SrY5Se6 (C2/m) by r²SCAN+rVV10 -> intraband plasma frequency 4.55 eV, rms Fermi velocity ⟨v_F²⟩^(1/2) 6.63 ×10⁵ m/s, resistivity–mean free path product (ρλ) 16.9 ×10⁻¹⁶ Ω m², lowest plasma frequency ωp 4.07 eV, maximum Drude plasma frequency 5.01 eV, ρ0λ along the best axis 14.3 ×10⁻¹⁶ Ω m²
C20H20Br4O8 (P-1) by r²SCAN+rVV10 -> electron effective mass m* 3.80 mₑ
Tl3LaNp2S6 (C2/m) by r²SCAN+rVV10 shifted to the HSE06 gap -> calculated absorption threshold measured from the band-gap energy 0.07 eV, E_onset (direct absorption, α = 10/μm) 2.36 eV, optical absorption coefficient for vertical transitions at a wavelength of 589 nm 0.00 per μm, ideal solar conversion efficiency of a 0.5 micron thick PV cell without phonon-assisted absorption 16.0 %
NiPt4 (I4/m) by r²SCAN -> atomic volume 14.5 Å³/atom
Ga2TeSeS (Cc) by r²SCAN -> powder d_eff 19.2 pm/V, largest nonlinear optical coefficient d with fundamental and second harmonic polarised in the same direction 35.9 pm/V, Miller's rule coefficient Δ 0.092 pm/V
C8H5ClN4 (P-1) by HSE06 -> calculated minimum vertical gap between the valence and conduction bands 3.89 eV, calculated band-gap energy (incl. SOC) 3.89 eV
Y5Co5Ga (Cmcm), (001)-oriented surface, a half-occupied layer of Ga termination above Co by r²SCAN -> shift of the outer Ga atoms toward the vacuum, relative to the slab midplane -0.20 Å
Na2HgF4 (Fd-3m) by DD-r²SCANH with spin-orbit coupling -> calculated E_gap 7.39 eV
BaCuPuO5 (C2/c) by r²SCAN+U -> Ba 5p orbital occupancy per atom 5.9, barycentre of the filled part of the Ba 5p band referenced to the valence band edge Ev -10.93 eV, Cu 3d orbital occupancy per atom 9.2, barycentre of the filled part of the Cu 3d band referenced to the valence band edge Ev -2.14 eV, Pu 6d orbital occupancy per atom 1.6, barycentre of the filled part of the Pu 6d band referenced to the valence band edge Ev -3.85 eV
MoPd6Cu (P4/mmm) by r²SCAN -> compression modulus 197 GPa
BeAg2GeS4 (I-4), +2.25% shear, axes [110] and [001] by r²SCAN -> wavenumber of the lowest-lying optical phonon at the Brillouin zone centre (negative if imaginary) 36.67 cm^-1, one-third of the trace of the high-frequency dielectric tensor 6.456, isotropically averaged refractive index n(λ → ∞) 2.541
Sr2Pt7Al12 (P-6) by r²SCAN -> Pt 5d orbital occupancy per atom 9.1, EF-referenced center of mass of the occupied Pt 5d partial DOS -4.17 eV, Al 3p orbital occupancy per atom 2.2, EF-referenced center of mass of the occupied Al 3p partial DOS -3.90 eV
Li3FeSiO5 (Pna21) by r²SCAN+U -> net magnetization 0.00 μB/atom
Ni4Pt5 (I4/mmm) by r²SCAN -> average atomic basin volume of nickel from Bader analysis 10.1 Å³, average atomic basin volume of platinum from Bader analysis 16.1 Å³
PrPS4 (I41/acd), at T = 600 K by r²SCAN -> lattice thermal conductivity along the a axis within a single 100 nm grain 0.87 W/m-K, intragrain lattice thermal conductivity along b for a grain size of 100 nm 0.87 W/m-K, lattice thermal conductivity along the c axis within a single 100 nm grain 0.89 W/m-K
Ba3SrTa2O9 (P-3m1) by SevenNet-l3i5 (machine-learned potential) -> elastic stiffness c44 55.55 GPa, Poisson's ratio (Voigt–Reuss–Hill average) 0.255, longitudinal wave velocity of the polycrystalline aggregate 4.730 km s⁻¹, aggregate shear-wave velocity VS 2.714 km s⁻¹, elastic-constant Debye temperature TD 355.3 K
ScNiAl2 (Cmcm) by r²SCAN -> phonon cutoff energy 48 meV
Sr3As4 (Fdd2) by r²SCAN + SOC (remark: The undoped crystal's own electrons and holes change the coefficient by 10 μV/K or more up to 10¹⁸ per cm³ at 600 K and up to 10¹⁹ at 900 K, and the second set's often at heavier doping and lower temperature too. Those values, of which some even have their sign reversed, hang on the gap, and on giving electrons and holes the same relaxation time. r2SCAN usually makes a gap too narrow. HSE06 gives these bands a gap of 1.12 eV) -> Seebeck coefficient at zero doping and 600 K with 1/τ(E) ∝ DOS(E) -652 μV/K, Seebeck coefficient at zero doping and 900 K with 1/τ(E) ∝ DOS(E) -443 μV/K
TaCo3Al2 (P4/mmm) by PBEsol+DMFT -> maximum PM-phase persistent d-shell moment 0.143 μ_B, maximum instantaneous local moment of a d shell 1.394 μ_B, quasiparticle mass enhancement 1.297
CaPbTi2O6 (Amm2), neutral vacant oxygen site (site 3 of 4), calculated in a cell of 30 atoms by HSE06 -> calculated largest energy gap near the Fermi level 2.024 eV, calculated highest occupied to lowest unoccupied eigenvalue gap 1.641 eV
NaScMo2O8 (P-3m1) by r²SCAN -> electron DOS effective mass 3.5 mₑ, conduction-band effective DOS at 300 K 1.6e+20 cm⁻³, splitting between the lowest and second-lowest conduction bands 0.00 eV, effective hole mass 3.8 mₑ, density-of-states mass md* for holes 6.7 mₑ, effective valence band density of states (300 K) 4.3e+20 cm⁻³
BaSr2As2 (P-3m1) by r²SCAN+rVV10 -> maximum phonon wavenumber 198 cm^-1, highest zone-centre LO frequency 198 cm^-1, phonon band centre 107 cm^-1, Debye temperature θD from the average phonon frequency 205 K, widest gap in the phonon density of states 0 cm^-1, zero-point vibrational energy 19.9 meV/atom
KLiPdF5 (C2/c) by r²SCAN -> K 3p orbital occupancy per atom 6.0, barycentre of the filled part of the K 3p band referenced to the valence band edge Ev -11.90 eV, Pd 4d orbital occupancy per atom 7.9, barycentre of the filled part of the Pd 4d band referenced to the valence band edge Ev -3.36 eV, F 2p orbital occupancy per atom 5.7, barycentre of the filled part of the F 2p band referenced to the valence band edge Ev -4.29 eV
K4MnBr6 (R-3c) by HSE06 -> calculated minimum vertical gap between the valence and conduction bands 5.07 eV